DFT results

Crystal, Space group, System, Method, Result
Sc3Pd2Au2, C2/m, -, r2SCAN, 46 component of the elastic stiffness tensor in Voigt notation 3.4 GPa
Ag2HgGeSe3S, Pmn21, -, r2SCAN+rVV10, G-modulus 13 GPa; E-modulus 36 GPa
α-TiNI, Pmmn, at 300 K, r2SCAN+rVV10, "κL,a 13 W/(m·K); lattice thermal conductivity along [010] 14 W/(m·K); lattice part of the thermal conductivity along c 1.5 W/(m·K)"
K2TlUS4 (potassium thallium uranium sulfide), P2/m, -, r2SCAN+rVV10, distance to the convex hull 26 meV/atom; atomization energy per atom 4.20 eV atom⁻¹; theoretical density 4.82 g/cm^3; formation energy E_f calculated with spin–orbit coupling (SOC) -1.380 eV atom⁻¹